[rigid-ion Morse (force field)] Al₄ZrSiO₁₀ (Amm2, orthorhombic): unit cell volume (32 atoms) = 327.7 Å³
[PET-MAD-S 1.6 (machine-learned potential)] PtSeTe (P3m1): unit cell volume (Z = 1) = 72.62 Å³, volume per atom = 24.21 Å³
[DFT (PBEsol)] Zr3GeO8 (Cm): unit cell volume = 319.9 Å³, number of atoms in the cell = 24, volume per atom = 13.33 Å³
[r2SCAN+rVV10] Ba3(O2)7 (C2/m): unit cell volume = 567.1 Å³, number of formula units Z = 2